Simulation summary

compound	symmetry	functional	computed E_onset − E_g [eV]	direct absorption onset at α = 10 μm⁻¹ [eV]	direct contribution to the absorption coefficient at 589 nm [per μm]	ideal solar cell efficiency η (thickness L = 0.5 μm, direct absorption) [%]
As1 Au1 Br6 Tl2	P1	r2SCAN+rVV10 shifted to the HSE06 gap	0.63	3.43	0.00	4.8
Ag2 O3	Fdd2	r2SCAN shifted to the HSE06 gap	0.25	2.29	2.9	19.2
Ag1 Au1 P2 Rb4	C2/m	r2SCAN+rVV10 shifted to the HSE06 gap	0.52	2.45	0.61	19.5
ordered SrTe0.5S0.5	R-3m	r2SCAN+rVV10 shifted to the HSE06 gap	0.69	3.51	0.00	2.5
InTe	C2/m	r2SCAN+rVV10 shifted to the HSE06 gap	0.38	1.95	14	15.4
Ru1 Si2	Cmce	r2SCAN shifted to the HSE06 gap	0.60	1.95	16	17.5
Mn1 P1 Se3	R-3	r2SCAN+rVV10 shifted to the HSE06 gap	0.04	3.01	0.00	12.9
Ta2Ni3S8	Pbam	r2SCAN shifted to the HSE06 gap	0.16	1.45	35	27.1